Simulation summary

- CrOCl (space group No. 59): r²SCAN+U+rVV10, at 300 K with vibrations volume 16 A^3/atom
- Pd2CuZn3 (space group P4/mmm): r²SCAN ħω_p 7.05 eV, square root of the mean-square Fermi velocity 9.97 ×10⁵ m/s, interconnect figure of merit ρλ 10.4 ×10⁻¹⁶ Ω m², minimum plasma frequency 6.87 eV, largest principal plasma frequency 7.39 eV, ρλ product along the best axis 10.1 ×10⁻¹⁶ Ω m²
- thallium lead zinc sulfide Tl$_2$PbZn$_2$S$_4$ (space group No. 12): HSE06 crystallographic density D$_x$ 6.297 g cm⁻³, average nearest-neighbour interatomic distance 2.587 Å, lattice parameter a 15.76 Å, cell length b 3.973 Å, lattice parameter c 7.793 Å, β (conventional cell) 109.0 deg
- protactinium plutonium zirconium nitride PaPuZr$_2$N$_4$ (space group No. 10): r²SCAN ΔE$_f$ -1.8 eV per atom
- Ga2SnI6 (space group R3), sheet, 1 layer: r²SCAN+D3(BJ) CBM depth below vacuum 3.6 eV
- Cs$_3$SbS$_4$ (space group No. 62): r²SCAN+rVV10 (remark: without LO-TO splitting) highest Γ-point phonon frequency 394 cm-1
- Ca-La-Ga compound CaLa$_2$Ga$_3$ (space group No. 123): HSE06 volume 26 A^3/atom
- CoCr2Se4 (space group C2/m): r²SCAN ΔE$_f$ -0.7 eV per atom
- Yb-Ga compound YbGa$_2$ (space group No. 194): r²SCAN bulk modulus K 65 GPa
- barium chromium oxide Ba$_3$CrO$_6$ (space group No. 36): r²SCAN + SOC (remark: The undoped crystal's own electrons and holes change the coefficient by 10 μV/K or more up to 10¹⁸ per cm³ at 600 K and up to 10¹⁹ at 900 K, and the second set's often at heavier doping and lower temperature too. Those values hang on the gap, and on giving electrons and holes the same relaxation time. r2SCAN usually makes a gap too narrow. HSE06 gives these bands a gap of 1.86 eV) 600 K thermoelectric power (TEP) without doping 703 μV K⁻¹, 900 K thermoelectric power (TEP) without doping 495 μV K⁻¹
- SrZnHf2N4 (space group Cmcm): r²SCAN + SOC (remark: The undoped crystal's own electrons and holes change the coefficient by 10 μV/K or more up to 10¹⁸ per cm³ at 900 K, and the second set's often at heavier doping and lower temperature too. Those values hang on the gap, and on giving electrons and holes the same relaxation time. r2SCAN usually makes a gap too narrow. HSE06 gives these bands a gap of 1.57 eV) S$_{undoped}$(600 K) with DOS scattering -642 μV K⁻¹, S$_{undoped}$(900 K) with DOS scattering -526 μV K⁻¹
- Ti$_3$Pt$_3$Ge$_2$Si (space group No. 44), (100) surface, 4.2 Å slab: TM surface ionisation energy 4.2 eV
- Pd$_7$P$_2$Te (space group No. 139): r²SCAN number of 5p electrons per tellurium atom in filled states 4.0, normalized first moment of the occupied Te 5p projected density of states about E$_F$ -4.76 eV
- Y$_3$Mg$_2$Ir$_2$PdZn (space group No. 38): r²SCAN density of states at the Fermi level 0.68 per eV per atom
- barium thulium sulfide BaTm$_2$S$_4$ (space group No. 62): r²SCAN+rVV10 G 38.9 GPa, elastic modulus 98.5 GPa, Poisson's coefficient ν 0.27, crystallographic density D$_x$ 5.82 g cm⁻³, bulk modulus of elasticity 70.4 GPa, A^U 0.08; vs experimental value: density 5.75 g/cm³ (CaFe2O4 type, X-ray density)
- rubidium cobalt hydride Rb$_3$CoH$_6$ (space group No. 225), biaxial ε$_∥$ = -1.2%, (111) plane: PBEsol volume 15 A^3/atom
- calcium iridium gallium phosphide CaIr$_2$GaP (space group No. 129): r²SCAN number of 5d electrons per iridium atom in filled states 8.1, normalized first moment of the occupied Ir 5d projected density of states about E$_F$ -3.40 eV, number of 4s electrons per gallium atom in filled states 1.2, normalized first moment of the occupied Ga 4s projected density of states about E$_F$ -7.16 eV, number of 4p electrons per gallium atom in filled states 2.2, normalized first moment of the occupied Ga 4p projected density of states about E$_F$ -4.00 eV
- AuAsO$_2$ (space group No. 5), T = 300 K: r²SCAN+rVV10 lattice thermal conductivity along the a axis within a single 100 nm grain 3.0 W m-1 K-1, lattice thermal conductivity κ$_L$ of an individual 100 nm crystallite along the b axis 1.5 W m-1 K-1, grain-interior phonon thermal conductivity parallel to c at 100 nm grain size 1.0 W m-1 K-1
- lanthanum bismuth oxide La$_3$BiO$_6$ (space group No. 14), temperature: 300: Boltzmann equation in PET-MAD, on a structure that the potential relaxed and DFT didn't average phonon thermal conductivity at 300 K from Boltzmann transport with an ML potential 0.825 W m-1 K-1, κ$_L$ along the highest-κ$_L$ direction (BTE, MLIP, 300 K) 1.01 W m-1 K-1, MLIP-BTE phonon thermal conductivity at 300 K, minimised over all directions 0.54 W m-1 K-1, κ$_L$ anisotropy (max/min) at 300 K from the phonon BTE with an ML potential 1.86, directionally averaged lattice thermal conductivity κ$_L$ of the isotopically pure crystal at 300 K from the phonon BTE with an ML potential 0.83 W m-1 K-1, mean ratio of phonon linewidth to phonon frequency at 300 K from the Boltzmann equation with MLIP force constants 4.82 %
- Ti$_2$CrCoPt$_2$Al$_2$ (space group No. 115): TM (remark: doubtful) magnetization M 0.1 μB/atom
- HfTeH$_2$ (space group No. 160), substitutional As on the Te site, 1 in every 16 substituted: HSE06 (remark: doubtful) substitution energy E$_{sub}$ 0.7 eV
- Lu3Au3Bi2Sb2 (space group I213): r²SCAN+rVV10 magnetization M 0.0 μB/atom
- Ta3ReS6Se2 (space group No. 44): r²SCAN+D3(BJ) ΔE$_f$ -1.1 eV per atom
- strontium platinum arsenide SrPtAs (space group No. 187): PBEsol ΔE$_f$ -1.0 eV per atom
- Zn$_2$GeO$_4$ (space group No. 91), n-type carriers: r²SCAN + SOC thermopower at 900 K for a doping level of 1e+18 cm⁻³ -467 μV K⁻¹, thermopower at 900 K for a doping level of 1e+19 cm⁻³ -273 μV K⁻¹, thermopower at 900 K for a doping level of 1e+20 cm⁻³ -108 μV K⁻¹
- cobalt platinum germanide CoPt$_3$Ge$_4$ (space group No. 6): r²SCAN magnetization M 0.0 μB/atom
- silver bismuth fluoride AgBi$_4$F$_{13}$ (space group No. 82), n-type carriers: HSE06 + SOC (remark: The electrons are so heavy that they may hop rather than move in bands, which the calculation assumes) maximum S²σ/τ at 300 K 11 ×10¹⁰ W/(m K² s), maximum S²σ/τ at 600 K 14 ×10¹⁰ W/(m K² s), maximum S²σ/τ at 900 K 16 ×10¹⁰ W/(m K² s)
- lithium thallium vanadium oxide LiTl$_2$VO$_4$ (space group No. 36): r²SCAN hull distance 44 meV/atom, energy of cohesion 4.65 eV per atom, crystallographic density D$_x$ 6.64 g cm⁻³, spin-orbit-corrected formation energy per atom -1.887 eV per atom
- rubidium thallium rhodium oxide Rb$_2$Tl$_2$RhO$_6$ (space group No. 12): r²SCAN minimum Rh–O interatomic distance 2.00 Å, minimum Tl–O interatomic distance 2.31 Å, minimum Rb–O interatomic distance 2.81 Å
- a-SiAlCaO$_x$N$_y$ (Si:Al:Ca = 65:30:5, O:N = 48:52): r²SCAN+rVV10 (remark: a learned potential made the glass) high-frequency dielectric constant ε$_∞$ 3.29, zero-frequency dielectric constant 7.75
- gadolinium aluminum oxide Gd$_3$AlO$_6$ (space group No. 36): r²SCAN dω_max/dP 5.1 cm-1/GPa, Gruneisen parameter of the highest phonon mode 0.99, lowest Grüneisen parameter among modes from 50 cm-1 upward 0.6, bulk modulus 146 GPa
- MnSb$_2$F$_{12}$ (space group No. 2): r²SCAN+U+rVV10 abs(m$_{spin}$) on Mn (SOC) 4.28 Bohr magnetons